Simulation summary

formula; symmetry; case; theory; result
CrMgCaNaSi4O12; #5; -; r²SCAN+U; cell volume per atom 11 Å³ per atom
ordered HfS1.2Se0.8; #12; two-dimensional (2D) nanosheet, 1-layer; PET-OMat-S+D3(BJ) (machine-learned potential); energy of cleavage 0.4 J/m²